Simulation summary

Q: What does SCAN give for zinc-blende ZnTe?
A: The ωTO(Γ) is 178 cm^-1.
Measurements on it find a zone-centre TO phonon of 179 cm⁻¹.

Task: estimate the revPBE result for rock-salt CaSe (Fm-3m).
Answer: ωTO(Γ) 159 cm^-1
In experiments on CaSe (Fm-3m), the zone-centre TO phonon is 168 cm⁻¹.